Calculated properties

When the (011) surface of Ni(NO3)2 [P21/c] is calculated with r²SCAN+U, the E_surf is 0.4 J m⁻².
We ran r²SCAN+U on the (103) surface of orthorhombic dititanium trioxide (Ti2O3) [Immm] (TiO termination above O) and found that its E_surf is 1.1 J m⁻².
When the (20-1) surface of NiMnP2O7 [C2] (ending in O over O, half a plane of NiMnP2O2 and O) is calculated with r²SCAN+U, the E_surf is 0.9 J m⁻².
We ran r2SCAN on a (100)-oriented cubic YCu3Al4O12 surface [Im-3] and found that its E_surf is 3.3 J m⁻².
We ran r2SCAN on a (001)-oriented monoclinic Ba2Pd(PO4)2 surface [C2/m] (O termination above O and Ba) and found that its E_surf is 0.4 J m⁻².
We ran PET-MAD-S 1.6 (machine-learned potential) on a (110)-oriented tetragonal MgPd5Al4 surface [P4/mmm] (8.6 Å thick) and found that its E_surf is 1.3 J m⁻².
When the (10-10) surface of hexagonal molybdic anhydride (MoO3) [P6_3/m] is calculated with r²SCAN+U, the E_surf is 0.2 J m⁻².
We ran HSE06 on a (010)-oriented orthorhombic Ca4AgCuN2 surface [Amm2] (5.3 Å thick) (remark: doubtful: it includes the strain energy of another functional's geometry) and found that its E_surf is 1.2 J m⁻².
When a (001)-oriented tetragonal Ru2WSi surface [P4/mmm] is calculated with r2SCAN, the E_surf is 2.6 J m⁻².
We ran r²SCAN+rVV10 on a (100)-oriented cubic K2AgBiCl6 surface [Fm-3m] (remark: perhaps lowered by a distortion) and found that its E_surf is 0.2 J m⁻².
When a (110)-oriented triclinic NaBaAlWO6 surface [P1] is calculated with r2SCAN (remark: perhaps lowered by a distortion), the E_surf is 0.8 J m⁻².
When a (221)-oriented L12 Fe3Ga surface [Pm-3m] is calculated with r2SCAN, the E_surf is 2.2 J m⁻².
We ran r2SCAN on a (10-10)-oriented hexagonal Nb3Mn3ZnSi2 surface [P-6] and found that its E_surf is 2.3 J m⁻².
We ran r2SCAN on a (301)-oriented orthorhombic ZnGaAs3 surface [Pnn2] and found that its E_surf is 0.6 J m⁻².
When a (20-1)-oriented monoclinic TeSe5 surface [C2] is calculated with r²SCAN+rVV10, the E_surf is 0.2 J m⁻².
We ran r²SCAN+rVV10 on a (100)-oriented orthorhombic Ba2MgHfSe5 surface [Cmc2_1] (Ba2MgHfSe5 termination above Ba2MgHfSe5) and found that its E_surf is 0.7 J m⁻².
We ran r2SCAN on a (10-1)-oriented monoclinic BaPd2SnSb surface [P2_1/m] (remark: perhaps lowered by a distortion) and found that its E_surf is 0.8 J m⁻².
When a (0001)-oriented hexagonal GaRhO3 surface [P6_3/mmc] is calculated with r2SCAN, the E_surf is 1.6 J m⁻².
When a (201)-oriented orthorhombic MnFeGa surface [Pnma] is calculated with r2SCAN, the E_surf is 1.7 J m⁻².
We ran LDA on a (100)-oriented monoclinic K2CdCl4 surface [C2/m] (5.7 Å thick) (remark: doubtful: it includes the strain energy of another functional's geometry) and found that its E_surf is 0.3 J m⁻².
When a (001)-oriented monoclinic Sr4GaBi surface [C2/c] (12.3 Å thick) is calculated with PBEsol, the E_surf is 0.5 J m⁻².
We ran r2SCAN on a (001)-oriented tetragonal ScHf2Sn surface [P4/mmm] and found that its E_surf is 1.4 J m⁻².
We ran r2SCAN on the (111) surface of TiCr2 [Fd-3m] (no spin) and found that its E_surf is 3.4 J m⁻².
We ran r2SCAN on a (111)-oriented orthorhombic ordered W0.5Mo0.5O3 surface [Amm2] and found that its E_surf is 0.6 J m⁻².
We ran LDA on a (110)-oriented chalcopyrite MgSnSb2 surface (9.2 Å thick) (remark: doubtful: it includes the strain energy of another functional's geometry) and found that its E_surf is 0.6 J m⁻².
We ran r2SCAN on the (001) surface of tetragonal germanium diarsenide (GeAs2) [P-42_1m] and found that its E_surf is 0.1 J m⁻².
When a (411)-oriented tetragonal LiCa4AuSi2 surface [I4/mcm] is calculated with r2SCAN, the E_surf is 0.7 J m⁻².
When a (112)-oriented tetragonal YNi2InO7 surface [P4_122] (spin-restricted) is calculated with r²SCAN+U (remark: may be polar), the E_surf is 1.9 J m⁻².
When the (001) surface of tetragonal lithium hexafluorostannate (Li2SnF6) [P4_2/mnm] (13.8 Å thick) is calculated with LDA, the E_surf is 0.5 J m⁻².
We ran r2SCAN on a (10-1)-oriented monoclinic CoNiSi surface [C2/m] (remark: perhaps lowered by a distortion) and found that its E_surf is 2.1 J m⁻².
We ran r2SCAN on a (0001)-oriented trigonal Y5N4 surface [P-3m1] and found that its E_surf is 1.0 J m⁻².
We ran r2SCAN on a (102)-oriented tetragonal V6ZnIn surface [P4/mmm] and found that its E_surf is 2.2 J m⁻².